HfTiGe2 (R-3m) was studied in DFT (r2SCAN), where its unit cell volume (hexagonal axes) equals 223.1 Å³ and its number of atoms in the cell equals 12. ordered Al0.5Ga1.5Se3 (Cm, no. 8) was studied in DFT-PBEsol, where its unit cell volume equals 548.9 Å³ and its number of atoms in the cell equals 20. CoAgAl6 intermetallic (R-3, no. 148) was studied in HISS+SOC, where its unit cell volume (hexagonal axes) equals 437.8 Å³, its number of atoms in the cell equals 24 and its volume per atom equals 18.24 Å³. Within DFT (r2SCAN), ordered Mg0.5Cd0.5Se (R-3m, no. 166) is found to have a unit cell volume (hexagonal axes) of 261.5 Å³ and a number of atoms in the cell of 12. LaY2Ag6Al6 intermetallic (Fmmm, no. 69) was studied in hybrid DFT (HSE06), where its unit cell volume (Z = 4) equals 1241 Å³. barium copper scandium selenide (BaCuScSe3) (C2/m, no. 12) was studied in vdW-DF3-opt2, where its unit cell volume (Z = 4) equals 585.6 Å³. vanadium lead oxide (VPbO4) (Cmmm, no. 65) was studied in PET-OMat-S (machine-learned potential) (remark: not the ground state), where its unit cell volume equals 148.6 Å³ and its number of formula units Z equals 2. HfZr7C4P (R3m, no. 160) was studied in DFT (r2SCAN), where its unit cell volume (hexagonal axes, 39 atoms) equals 672.3 Å³ and its volume per atom equals 17.24 Å³. strontium aluminum zirconium oxide (SrAl2ZrO6) (R32, no. 155) was studied in DFT-PBEsol, where its unit cell volume (hexagonal axes, 30 atoms) equals 305.6 Å³. In2AlP2Sb (Imm2, no. 44) was studied in PBE+D3, where its unit cell volume (Z = 2) equals 322.8 Å³ and its volume per atom equals 26.90 Å³. Within hybrid DFT (HSE06), Lu2ZrRh intermetallic (P4/mmm, no. 123) is found to have a unit cell volume of 90.42 Å³ and a number of formula units Z of 1. lithium copper oxide (Li4Cu2O) (P4/nmm, no. 129) was studied in DFT (r2SCAN), where its unit cell volume (14 atoms) equals 150.1 Å³. Within DFT (r2SCAN), CaBiSbO4 (Cm) is found to have a unit cell volume of 235.0 Å³ and a number of atoms in the cell of 14. rubidium potassium bromide (RbKBr2) (Fm-3m, no. 225) was studied in DFT (LDA), where its unit cell volume equals 473.3 Å³, its number of formula units Z equals 4 and its volume per atom equals 29.58 Å³. Within hybrid DFT (HSE06), strontium selenide (SrSe2) (C2/c, no. 15) is found to have a unit cell volume of 353.6 Å³ and a number of atoms in the cell of 12. Sc3Ir3Si2B (P-62m) was studied in DFT (r2SCAN), where its unit cell volume (9 atoms) equals 132.1 Å³ and its volume per atom equals 14.68 Å³. C2H3Cl3 (Pnma, no. 62) was studied in r²SCAN+rVV10, where its unit cell volume equals 494.7 Å³ and its number of atoms in the cell equals 32. strontium nickel oxide (SrNi4O8) (R-3m, no. 166) was studied in r²SCANh, where its unit cell volume (hexagonal axes) equals 491.8 Å³, its number of atoms in the cell equals 39 and its volume per atom equals 12.61 Å³. Within DFT-PBEsol, Sr2Mg4Bi3Sb (Amm2) is found to have a unit cell volume (Z = 2) of 595.2 Å³. magnesium rhodium silicide (Mg2Rh3Si) (Cmmm, no. 65) was studied in PET-OMAD-S (machine-learned potential), where its unit cell volume (24 atoms) equals 328.6 Å³. Gd2Ir15Au2 (R-3m) was studied in PBE+U, where its unit cell volume (hexagonal axes) equals 958.2 Å³, its number of formula units Z equals 3 and its volume per atom equals 16.81 Å³. cotunnite-type MgH2 was studied in DFT (LDA), where its unit cell volume equals 94.25 Å³ and its number of atoms in the cell equals 12. Within PET-OMat-S (machine-learned potential), PbSnSSe (R3m, no. 160) is found to have a unit cell volume (hexagonal axes) of 330.0 Å³, a number of atoms in the cell of 12 and a volume per atom of 27.50 Å³. Within DFT (r2SCAN), potassium gold hydride (KAuH3) (I4/mmm, no. 139) is found to have a unit cell volume of 288.2 Å³, a number of atoms in the cell of 20 and a volume per atom of 14.41 Å³.